Crystal  Space group  Functional  Result
Hf₃VAl₂C₂  P3m1, no. 156  PET-OMat-S (machine-learned potential)  unit cell volume 124.4 Å³; number of atoms in the cell 8
In2GaBSb3P  Pmm2  r2SCAN  unit cell volume 212.5 Å³; number of atoms in the cell 8
CoIn  P6/mmm, no. 191  r2SCAN  cell volume V 106.5 Å³; number of atoms in the cell 6
MgZn3S2Te2  Cm  SevenNet-l3i5 (machine-learned potential)  volume of the conventional unit cell 413.2 Å³; number of formula units Z 2